CdCuO2 (No. 122); MACE-MPA-0 (machine-learned potential); minimum optical phonon frequency ω_min at the Γ point (imaginary modes negative): 78.08 1/cm
Co8N (No. 225), shear strain of +1.5% between the [001] and [110] directions; DFT (r2SCAN); minimum optical phonon frequency ω_min at the Γ point (imaginary modes negative): 100.5 1/cm